rVV10 gives a 2D sheet of Nb2 Pt1 S8 Sn1 (space group Pm) (1L nanosheet) a cleavage energy of 0.44 J/m2. rVV10 predicts that a sheet of Zr4TaS10 (space group C2/m) (2 layers) has a cleavage energy of 0.42 J/m2. r2SCAN+D3(BJ) predicts that a 2D sheet of Mo1 S3 Se1 V1 (space group Cm) (2 monolayers) has a cleavage energy of 0.51 J/m2. r2SCAN+D3(BJ)+SOC predicts that a sheet of TeSe2 (space group C2) (5 layers) has a cleavage energy of 0.39 J/m2. PET-OMat-S+D3(BJ) (machine-learned potential) gives a 2D sheet of Ga1 In3 Se3 Te1 (space group Pm) (2 monolayers) a cleavage energy of 0.31 J/m2. PET-OMAD-S+D3(BJ) (machine-learned potential) gives a 2D sheet of diindium pentatelluride (space group C2/m) (1L nanosheet) a cleavage energy of 0.62 J/m2. HSE06+D3 predicts that a sheet of RhPCl2 (space group P3m1) (1 layer) has a cleavage energy of 0.21 J/m2. vdW-DF-C09 predicts that a 2D sheet of I2 S2 Ti1 (space group P-1) (1L nanosheet) has a cleavage energy of 0.32 J/m2.